Within r2SCAN, the cobalt hydride Co$_{6}$H (No. 166) is found to have a calculated band gap of 0.00 eV.
In the lab, CaC2 (C2/c) shows a density of 2.17 g/cm³ (II, X-ray density). Within r2SCAN, monoclinic CaC$_{2}$-II is found to have a density ρ of 2.21 g cm⁻³, a decomposition energy ΔE$_{d}$ (compound minus competing phases) of 90 meV per atom and an E$_{coh}$ of 5.91 eV atom⁻¹.
TiSiC$_{2}$ (No. 160) (under uniaxial strain of +2% in the [1$\bar{1}$00] direction) was studied in PET-OMat-S (machine-learned potential), where its strain-induced change in total energy equals 3.640 meV per atom and its σ (uniaxial, tension positive) equals 5.081 GPa.
CsZnAs (Cmce) was studied in r²SCAN+rVV10, where its calculated E$_{P}$ at the smallest direct gap equals 0.00 eV.
Within PBE, Ba3GeO (Pm-3m) is found to have a density ρ of 5.27 g cm⁻³, a decomposition energy ΔE$_{d}$ (compound minus competing phases) of 37 meV per atom, an E$_{coh}$ of 3.80 eV atom⁻¹ and a DOS(E$_{F}$) of 0.04 per eV per atom.
Within PBEsol, intermetallic NbAl$_{2}$Ir (No. 123) is found to have a ΔH$_{f}$ of -0.50 eV atom⁻¹.
Within r2SCAN, BaPdB2O5 (C2, monoclinic) is found to have a calculated direct band gap of 2.24 eV.
Within r2SCAN, LaThB2N2 (P21/m) is found to have a magnetic moment per atom of 0.00 μ_B/atom.
As measured, unstrained SiC (2H, P63mc) has a band gap of 3.2 eV. wurtzite SiC (ε$_{biax}$ = +1% in the (10$\bar{1}$0) plane, all other strains zero) was studied in GFN1-xTB (tight binding), where its calculated band gap equals 2.66 eV.
Within PBEsol, Sb2SSeTe (P2_1/m, monoclinic) is found to have a ΔH$_{f}$ of -0.21 eV atom⁻¹.
Within PBE linear response, mean field, the cobalt titanium silicide Co$_{2}$TiSi (No. 225) (transition: Curie) is found to have a MFA Curie temperature from linear-response J$_{ij}$ of 696 K.
intermetallic Y$_{2}$Mn$_{3}$Fe (No. 166) was studied in r2SCAN, where its maximum local magnetic moment equals 3.83 μ_B, its saturation magnetic polarisation J$_{s}$ equals 0.00 T, its Fermi-level spin polarization magnitude equals 0.0 % and its energy gain of the FM state over the most stable alternative spin configuration equals -125 meV per magnetic atom.